Calculated properties

[r2SCAN+D3(BJ)] C4H12Br6O4Ta2 (P-1), -3% biaxial strain in the (001) plane: strain-induced change in total energy = 2.562 meV atom⁻¹, avg. in-plane stress (+ = tension) = -1.032 GPa